Simulation summary

We ran rVV10 on triclinic C20H20AsF6O4S12 (P-1) (P = 4 GPa) and found that its longest distance from H to its first shell of neighbours is 1.098 Å and its change in volume is -13.80 %.

When triclinic C4H12I4N2 (P-1) is calculated with DFT (r2SCAN), the longest distance from H to its first shell of neighbours is 1.091 Å.